Simulation summary

According to r2SCAN+U, monoclinic SrV₇O₁₂ [C2/m] (remark: has imaginary modes; may be too low, without LO-TO splitting) has a highest phonon frequency of 624 cm-1.
At the r2SCAN+rVV10 level, orthorhombic Cs₂MnSnTe₄ [Fddd] shows a highest phonon frequency of 213 cm-1, a mean phonon frequency of 90 cm-1, a Debye temperature of the mean phonon frequency of 172 K, a widest phonon gap of 22 cm-1, a zero point energy of 16.7 meV/atom and an isochoric specific heat at 298 K of 0.206 J/(g K).
According to r2SCAN+rVV10, Cs2ZrCl6 [Fm-3m] has a highest phonon frequency of 344 cm-1, a highest longitudinal phonon frequency at gamma of 343 cm-1, a mean phonon frequency of 139 cm-1, a Debye temperature of the mean phonon frequency of 267 K, a widest phonon gap of 91 cm-1 and a zero point energy of 25.9 meV/atom.
At the DFT-r2SCAN level, tetragonal MnCo₂Ga₃ [P4/mmm] shows a highest phonon frequency of 284 cm-1, a mean phonon frequency of 183 cm-1, a Debye temperature of the mean phonon frequency of 351 K, a widest phonon gap of 0 cm-1, a zero point energy of 34.0 meV/atom and an isochoric specific heat at 298 K of 0.366 J/(g K).
At the r2SCAN+U level, rhombohedral NiZrF₆ [R3̄] shows a highest phonon frequency of 657 cm-1, a highest longitudinal phonon frequency at gamma of 657 cm-1, a mean phonon frequency of 278 cm-1, a Debye temperature of the mean phonon frequency of 533 K, a widest phonon gap of 122 cm-1 and a zero point energy of 51.7 meV/atom.
At the DFT-r2SCAN level, cubic Sr₄Bi₆O₁₉ [I23] shows a highest phonon frequency of 668 cm-1, a mean phonon frequency of 306 cm-1, a Debye temperature of the mean phonon frequency of 586 K, a widest phonon gap of 26 cm-1, a zero point energy of 56.8 meV/atom and an isochoric specific heat at 298 K of 0.306 J/(g K).
According to DFT-r2SCAN, orthorhombic Sr₂ScGaO₅ [Ima2] has a highest phonon frequency of 738 cm-1, a mean phonon frequency of 309 cm-1, a Debye temperature of the mean phonon frequency of 593 K, a widest phonon gap of 18 cm-1, a zero point energy of 57.5 meV/atom and an isochoric specific heat at 298 K of 0.492 J/(g K).
At the r2SCAN+rVV10 level, orthorhombic CH₁₀AlFN₂O₆P₂ [Cmcm] shows a highest phonon frequency of 3276 cm-1, a highest longitudinal phonon frequency at gamma of 3276 cm-1, a mean phonon frequency of 1053 cm-1, a Debye temperature of the mean phonon frequency of 2020 K, a widest phonon gap of 1240 cm-1 and a zero point energy of 195.9 meV/atom.
At the r2SCAN+rVV10 level, beta-gallium monosulfide [P6₃/mmc] shows a highest phonon frequency of 377 cm-1, a mean phonon frequency of 223 cm-1, a Debye temperature of the mean phonon frequency of 428 K, a widest phonon gap of 57 cm-1, a zero point energy of 41.5 meV/atom and an isochoric specific heat at 298 K of 0.438 J/(g K). Experiment gives GaS (P63/mmc) a Debye temperature of 215 K (hexagonal).
According to DFT-r2SCAN, Ca2(C2O4)Cl2·2H2O [C2/m] has a highest phonon frequency of 3517 cm-1, a highest longitudinal phonon frequency at gamma of 3517 cm-1, a mean phonon frequency of 763 cm-1, a Debye temperature of the mean phonon frequency of 1463 K, a widest phonon gap of 1748 cm-1 and a zero point energy of 141.9 meV/atom.
According to DFT-r2SCAN, 6H-perovskite Ba₃TiIr₂O₉ (remark: may be too low, without LO-TO splitting) has a highest phonon frequency of 755 cm-1.
At the DFT-r2SCAN level, monoclinic AgAuSe₄ [P2/c] (remark: may be too low, without LO-TO splitting) shows a highest phonon frequency of 250 cm-1.
According to DFT-r2SCAN, orthorhombic La₃Ir [Pnma] has a highest phonon frequency of 137 cm-1, a mean phonon frequency of 75 cm-1, a Debye temperature of the mean phonon frequency of 144 K, a widest phonon gap of 0 cm-1, a zero point energy of 13.9 meV/atom and an isochoric specific heat at 298 K of 0.162 J/(g K).
At the r2SCAN+rVV10 level, monoclinic CuOsCl₆ [C2/m] (remark: may be too low, without LO-TO splitting) shows a highest phonon frequency of 365 cm-1.
At the DFT-r2SCAN level, Ba4Sb2O9 [P63/m] shows a highest phonon frequency of 728 cm-1.
At the DFT-r2SCAN level, La(CN2)F [Cmcm] shows a highest phonon frequency of 2216 cm-1, a highest longitudinal phonon frequency at gamma of 2214 cm-1, a mean phonon frequency of 476 cm-1, a Debye temperature of the mean phonon frequency of 913 K, a widest phonon gap of 713 cm-1 and a zero point energy of 88.5 meV/atom.